Calculated properties

Formula, Space group, Method, States at the Fermi level [per eV per atom]
ZrNiAs, #62, DFT-r2SCAN, 0.45
Y2IrSi3, #69, DFT-r2SCAN, 0.26
SrCaCuGa, #38, DFT-r2SCAN, 0.70
BiNiTe, #31, DFT-r2SCAN, 0.61
LaRhPdSnAs, #129, DFT-r2SCAN, 0.47
Mg2Rh2Ge3, #12, DFT-r2SCAN, 0.30
Y12Fe6Al, #204, DFT-r2SCAN, 0.84
Hf2Ti4C3S3, C2/c, DFT-r2SCAN, 0.23
Ta2MoRh, #225, DFT-r2SCAN, 0.81
Sc3CoIn3Ge2, #189, DFT-r2SCAN, 0.30
BaRh4Bi12, #204, r2SCAN+rVV10, 0.57
NbV2Rh, #40, DFT-r2SCAN, 0.57